## triclinic InAuNb3Hf [P1]
DFT-HSE06 results
unit cell volume: 226.0 Å³
number of formula units Z: 2
volume per atom: 18.84 Å³

## tetragonal BiVHf [I4/mmm]
PET-OMat-S (machine-learned potential) results
volume of the conventional unit cell: 261.8 Å³
number of formula units Z: 4

## monoclinic VCrO4 [Cc]
r²SCANh results
unit cell volume: 239.3 Å³
number of formula units Z: 4
volume per atom: 9.970 Å³

## SnGe3 [P3m1]
PET-OMAD-S (machine-learned potential) results
volume of the unit cell: 102.6 Å³
number of atoms in the cell: 4
volume per atom: 25.66 Å³

## orthorhombic Nb2BaO6 [Pmma]
r²SCANh results
cell volume: 252.0 Å³
number of atoms in the cell: 18
volume per atom: 14.00 Å³

## Sn3Ge2S10 [P-3m1]
vdW-DF3-opt1 results
volume of the unit cell: 319.7 Å³
number of formula units Z: 1

## monoclinic AlGaCaSe2S2 [P21]
PET-OMat-S (machine-learned potential) results
conventional cell volume: 351.9 Å³
number of atoms in the cell: 14

## monoclinic RhCuO2 [C2/m]
DFT (LDA) results
unit cell volume (Z = 2): 89.74 Å³

## triclinic C10H2CuF12O4 [P-1]
rVV10 results
remark: doubtful: two programs disagree under rVV10
conventional cell volume: 335.2 Å³
number of formula units Z: 1

## cubic ZrFe4Hf [F-43m]
DFT-PBEsol results
cell volume: 328.6 Å³
number of atoms in the cell: 24
volume per atom: 13.69 Å³

## hexagonal Co3Ti3GeSi2 [P-62m]
DFT-PBEsol results
cell volume V (9 atoms): 115.5 Å³

## trigonal Nb2Ta2CN [P3m1]
BEEF-vdW results
unit cell volume: 83.23 Å³
number of formula units Z: 1

## tetragonal SnAgAs [P42/mmc]
PET-OMAD-S (machine-learned potential) results
volume of the conventional unit cell (6 atoms): 151.7 Å³
volume per atom: 25.29 Å³

## Na2ZnS2 [Ibam]
DFT-r2SCAN results
cell volume V (Z = 4): 417.0 Å³

## tetragonal BiAcBa2O6 [I4/m]
DFT-HSE06 results
volume of the unit cell: 350.2 Å³
number of formula units Z: 2
volume per atom: 17.51 Å³

## Hg2Zn2S3Te [P3m1]
DFT-PBE results
unit-cell volume (8 atoms): 205.5 Å³